Simulation summary

Crystal	Space group	Case	Functional	Remark	Result
monoclinic BaAu₄As₂	C2/m	-	DFT-PBEsol	without LO-TO splitting	highest phonon wavenumber at q = 0 (without LO–TO splitting) 213 cm^-1
tetragonal Cs₂HfIBr₅	I4mm	-	r²SCAN + SOC	-	hole-band spin splitting 0.00 meV; spin splitting ΔCB 0.00 meV
Sr3Ag4Ga4	Immm	-	DFT (r2SCAN)	-	total magnetic moment per atom 0.00 μB per atom
orthorhombic Cs₂UO₂(P₂O₇)	Pmmn	Hᵢ defect	DD-RSH-CAM	-	donor level (+1/0) above Ev 4.44 eV; donor level (+1/0) below Ec 3.29 eV; acceptor level (0/-1) above Ev 7.71 eV; acceptor level (0/-1) below Ec 0.03 eV